First-principles data

[r²SCAN+U] Fe5Nb(PO4)6 (#1): volume of the unit cell (36 atoms) = 444.6 Å³, volume per atom = 12.35 Å³
[r²SCAN+rVV10] BaBeCl4 (Pnna): volume of the unit cell (24 atoms) = 619.4 Å³
[DFT-PBE] ordered Zr0.5Ti0.5O2 (#115): volume of the unit cell (6 atoms) = 64.84 Å³
[DFT-r2SCAN] NaSn2As2 (#166): volume of the unit cell (hexagonal axes, 15 atoms) = 388.4 Å³
[DFT-r2SCAN] MnGa2Se4 (I-4): volume of the unit cell (Z = 2) = 352.8 Å³
[PET-OMat-S (machine-learned potential)] SiBC (P-6m2): volume of the unit cell (Z = 1) = 30.54 Å³
[r²SCAN+rVV10] 3R-tantalum disulfide: volume of the unit cell (hexagonal axes) = 176.3 Å³, number of atoms in the cell = 9
[optB88-vdW] dreyerite (bismuth vanadate): volume of the unit cell = 349.7 Å³, number of formula units Z = 4
[PET-MAD-S 1.6 (machine-learned potential)] WVC2 (Pmm2): volume of the unit cell = 39.44 Å³, number of formula units Z = 1
[AM05] rock-salt sodium bromide: volume of the unit cell (Z = 4) = 218.7 Å³, volume per atom = 27.34 Å³
[DFT-r2SCAN] PtSn4 (#68): volume of the unit cell = 478.3 Å³, number of atoms in the cell = 20
[r²SCAN+rVV10] Tl2Hg2ZnS4 (#15): volume of the unit cell (36 atoms) = 889.2 Å³, volume per atom = 24.70 Å³
[DFT-PBEsol] rutile nickel fluoride (#136): volume of the unit cell (Z = 2) = 65.27 Å³
[DFT-PBEsol] MnNi4Ga3 (#166): volume of the unit cell (hexagonal axes) = 282.7 Å³, number of atoms in the cell = 24
[PET-OMat-S (machine-learned potential)] ordered Ge0.9Si0.1 (#119): volume of the unit cell (20 atoms) = 470.6 Å³
[SevenNet-l3i5+D3(BJ) (machine-learned potential)] tantalum pentoxide (#59): volume of the unit cell = 196.3 Å³, number of formula units Z = 2
[PET-MAD-S 1.6 (machine-learned potential)] Mg4Pt2PdZn (#12): volume of the unit cell (16 atoms) = 253.2 Å³, volume per atom = 15.83 Å³
[PET-MAD-S 1.6 (machine-learned potential)] Fr2Sb3 (#69): volume of the unit cell = 2083 Å³, number of formula units Z = 8, volume per atom = 52.08 Å³
[DFT-PBEsol] rock-salt CrN (Fm-3m) (remark: not the ground state): volume of the unit cell (8 atoms) = 66.62 Å³
[DFT-HSE06] Cu4AgAl5 (#123): volume of the unit cell = 140.5 Å³, number of atoms in the cell = 10, volume per atom = 14.05 Å³
[DFT-PBEsol] BaLaNi2Ru2Ge4 (#21): volume of the unit cell (Z = 2) = 369.8 Å³
[revPBE] monoclinic thallium gallium diselenide (remark: it relaxed far from the starting structure): volume of the unit cell = 2070 Å³, number of atoms in the cell = 64
[DFT-r2SCAN] CuZn2GaS4 (#82): volume of the unit cell = 305.0 Å³, number of atoms in the cell = 16
[HSEsol] ErBiW2O9 (#62): volume of the unit cell (Z = 4) = 687.4 Å³, volume per atom = 13.22 Å³